Crystal; Symmetry; Method; Result
MgCd5S4Te2; Cm; mBEEF; "volume of the unit cell 679.2 Å³; number of formula units Z 2; volume per atom 28.30 Å³"
AlCs₂HF₄; P4/mmm; r²SCAN; "volume of the unit cell 165.7 Å³; number of atoms in the cell 8; volume per atom 20.71 Å³"
Ga₂NSb; Cm; PBEsol; volume of the unit cell (16 atoms) 297.3 Å³
AlBiSb₂S₆; R3m; SevenNet-l3i5+D3(BJ) (machine-learned potential); volume of the unit cell (hexagonal axes, Z = 3) 662.3 Å³
BiSI; P3m1; r2SCAN+D3(BJ); volume of the unit cell (3 atoms) 98.45 Å³
FePO₄; Cc; r2SCAN+U; "volume of the unit cell 403.7 Å³; number of formula units Z 4"
ZnMgRb₂F₆; Fm3̄m; PET-MAD-S 1.6 (machine-learned potential); "volume of the unit cell 543.1 Å³; number of formula units Z 4; volume per atom 13.58 Å³"
LuZrGe4; Pm; HSE06; "volume of the unit cell 114.3 Å³; number of atoms in the cell 6"
Hg3Ga6S11; P1; r²SCAN; "volume of the unit cell 465.4 Å³; number of formula units Z 1"
HgSb₂; I4₁/amd; PET-OMat-S (machine-learned potential); "volume of the unit cell 337.3 Å³; number of formula units Z 4"
KInTe2; P-4m2; r2SCAN+rVV10; volume of the unit cell (4 atoms) 170.5 Å³
KCs₂P₇; P1; r2SCAN+rVV10; "volume of the unit cell 315.1 Å³; number of atoms in the cell 10; volume per atom 31.51 Å³"
Zn₂Sn₄Se₅Te; P3m1; PBEsol; "volume of the unit cell 375.3 Å³; number of formula units Z 1"
Fe3B4; Immm; r²SCAN; volume of the unit cell (14 atoms) 108.4 Å³
LuB4; P4/mbm; r2SCAN+rVV10; volume of the unit cell (Z = 4) 194.0 Å³
Bi₂PtCa₃; Pnma; r²SCAN; "volume of the unit cell (Z = 4) 699.1 Å³; volume per atom 29.13 Å³"
RbClO4; Pnma; r2SCAN+rVV10; volume of the unit cell (Z = 4) 383.5 Å³
Tb2CuAl; P4/mmm; r²SCAN; "volume of the unit cell 88.56 Å³; number of formula units Z 1"
Ca2PdAl7; P-4m2; r²SCAN; "volume of the unit cell 201.7 Å³; number of formula units Z 1"
CoIrMo₂; P4/mmm; r2SCAN+rVV10; "volume of the unit cell 54.98 Å³; number of atoms in the cell 4"
Co₂Fe₈Ge; C2/m; r²SCAN; "volume of the unit cell 259.2 Å³; number of atoms in the cell 22; volume per atom 11.78 Å³"
La₂CaO₄; Fd3̄m; PBEsol; "volume of the unit cell 1020 Å³; number of formula units Z 8"
LaCrC2; Amm2; LDA; "volume of the unit cell 110.3 Å³; number of atoms in the cell 8"
Rh₂NbCa; P4/mmm; r2SCAN+D3(BJ); volume of the unit cell (4 atoms) 72.04 Å³
In₃AlO₆; Imm2; PBEsol; "volume of the unit cell 506.0 Å³; number of formula units Z 4"
Ge₄S₅Se₃; Cm; SevenNet-0 (machine-learned potential); "volume of the unit cell 519.8 Å³; number of formula units Z 2"
CuAgTi₂; P4mm; BEEF-vdW; "volume of the unit cell 64.21 Å³; number of formula units Z 1"
InLi₂Pr; Fm3̄m; r²SCAN; volume of the unit cell (16 atoms) 356.8 Å³
Ti; Fm-3m; GFN1-xTB (tight binding); "volume of the unit cell 73.21 Å³; number of atoms in the cell 4; volume per atom 18.30 Å³"
SnSi3; P3; PET-OMAD-S (machine-learned potential); "volume of the unit cell 277.1 Å³; number of formula units Z 3"
Pd₃NiCo₂; P3m1; MACE-MPA-0 (machine-learned potential); "volume of the unit cell 80.67 Å³; number of formula units Z 1"
In₃ScBa₂O₈; P2₁/c; r2SCAN+rVV10; "volume of the unit cell 776.2 Å³; number of atoms in the cell 56"